HgI (I4/mmm) by PET-OMAD-S+D3(BJ) (machine-learned potential) (remark: doubtful: it relaxed to a cell whose proportions differ from the given one's by over 8%) => cell volume 250.3 Å³, number of atoms in the cell 8
Ca4Tc5O20 (I41/a) by r2SCAN => cell volume V 1571 Å³, number of atoms in the cell 116
WPtAg (P4/nmm) by HISS => volume of the conventional unit cell 95.35 Å³, number of atoms in the cell 6, volume per atom 15.89 Å³
PtSb2 (I4/mmm) by PBE+D3(BJ) => cell volume 130.7 Å³, number of formula units Z 2
Ti2TaNbSe8 (Cm) by PET-OMAD-S (machine-learned potential) => unit cell volume 577.3 Å³, number of atoms in the cell 24, volume per atom 24.05 Å³
SrZn2As2 (P-3m1) by PBE+rVV10L => volume of the unit cell (Z = 1) 113.3 Å³
Ga2Al2B2AsP5 (C2) by PET-OMAD-S (machine-learned potential) => unit-cell volume (Z = 2) 417.5 Å³, volume per atom 17.40 Å³
PtAuBi2 (P-3m1) by PBEsol => unit cell volume (4 atoms) 95.67 Å³